Calculated properties

yttrium molybdenum oxide Y₂MoO₂ (#139)
functional: PBEsol
remark: not the ground state
formation energy from the elements: -1.64 eV/atom

tantalum vanadium oxide Ta₂VO₆ (#162), neutral hydrogen in an interstitial position, cell size N_atoms = 27
functional: M05
calculated widest DOS gap near the Fermi level EF: 2.275 eV
calculated gap between the highest occupied and lowest unoccupied levels: 2.275 eV
cell spin magnetic moment: 8 μB
maximum atom-resolved spin moment: 2.557 μB

magnesium mercury zinc selenide Mg₂HgZn₅Se₈ (#156), uniaxially strained by -1.5% along [112̄0]
functional: r2SCAN
average volume per atom: 24.2 Å^3/atom

bismuth cobalt gallium sulfide BiCo₂GaS₆ (#11)
functional: r2SCAN shifted to the HSE06 gap
calculated onset–gap separation (E_onset − E_gap): 0.53 eV
direct optical absorption onset E_onset at 10 μm⁻¹: 1.96 eV
α_dir(589 nm): 17 per μm
maximum theoretical PV efficiency for a 0.5-micrometer-thick absorber (direct absorption only): 17.9 %